Compound & Space group & Theory & Remark & Total magnetic moment [μB per formula unit] \\
\hline
YCo2Ni2Sn & Cmmm & PBEsol+SOC & another spin order may be lower & 2.27 \\
Sr₂Pt₁₃Au₄ & C2/m & r2SCAN meta-GGA & - & 0.00 \\
RbAmS₂ & R3̄m & r2SCAN+rVV10 & - & 6.0 \\
Ca₂ZrTiO₆ & P2₁/m & r2SCAN meta-GGA & - & 0.00 \\
Al₃BN₄ & Cm & HSE06 hybrid DFT & - & 0.00 \\
Cu₃Zn₃(AsO₄)₄ & P2₁/c & r2SCAN+U & - & 1.00 \\
Zr2NiAl8 & P4/mmm & r2SCAN meta-GGA & - & 0.00 \\
TaSi₄N₇ & F4̄3m & r2SCAN meta-GGA & - & 0.00 \\
Ba₃Sr₄Ca & Immm & r2SCAN meta-GGA & - & 0.00 \\
EuCdGeS4 & Ama2 & r2SCAN meta-GGA & in its own antiferromagnetic order & 0.00 \\
HoTi₃Sn & Pmma & r2SCAN meta-GGA & 4f moments left out & 0.68 \\
NaOsF₆ & R3̄ & MS0 & other calculations of this phase find no net moment & 3.00 \\